compound & space group & method & average imaginary part of the interband relative permittivity (800–2500 nm) \\
\hline
FeNi2PtN & P4/mmm & r²SCAN & 37 \\
tetragonal ZrTa2Al & #99 & r²SCAN & 33 \\
BaRhSiN & P4/nmm & r²SCAN & 11 \\
La2ScRh4Si3 & P-4m2 & r²SCAN & 30 \\
orthorhombic LaPd5Sn2 & #71 & r²SCAN & 29 \\
monoclinic Cu2Ag7 & #12 & r²SCAN & 5.6 \\
tetragonal Nb2VRu5B2 & #127 & r²SCAN & 18 \\
orthorhombic SrHf2S4 & #63 & r²SCAN & 9.6 \\
tetragonal Pd5AuGe & #123 & r²SCAN & 31 \\
tetragonal Co2Sc3B2N3 & #139 & r²SCAN & 14 \\
ZrCoGa5 & P4/mmm & r²SCAN & 24 \\
monoclinic Ta2Ga3 & #12 & r²SCAN & 28 \\
tetragonal ZrCrP & #139 & r²SCAN & 28 \\
orthorhombic ZrBeCd & #63 & r²SCAN & 26 \\
rhombohedral LaCoSi2 & #166 & r²SCAN & 26 \\
monoclinic Pd5PtCu6 & #12 & r²SCAN & 31 \\
Sc4MoSi3 & I4/mcm & r²SCAN & 29 \\
tetragonal USbS & #129 & r²SCAN & 20 \\
monoclinic Ba2CuAu6Sn & #12 & r²SCAN & 33 \\
monoclinic Pd4CuBi & #12 & r²SCAN & 40 \\
CaY2ScAs4 & P2/m & r²SCAN & 14 \\
BaRh5As3 & Cmcm & r²SCAN & 35 \\
hexagonal TmMn6Ge6 & #191 & r²SCAN & 34 \\
rhombohedral Ca2La3 & #166 & r²SCAN & 42 \\
ZrZnAl & P63/mmc & r²SCAN & 20 \\
D023 TiAl3 & - & r²SCAN & 27 \\
tetragonal VRuIr6 & #123 & r²SCAN & 81 \\
tetragonal LaPt2P2 & #129 & r²SCAN & 26 \\
tetragonal Ni2RuInC & #123 & r²SCAN & 23 \\
orthorhombic LaPtAuAl5 & #44 & r²SCAN & 25 \\
tetragonal Ca2IrGa12 & #123 & r²SCAN & 35 \\
hexagonal Zr3Ni2Cu4 & #189 & r²SCAN & 51 \\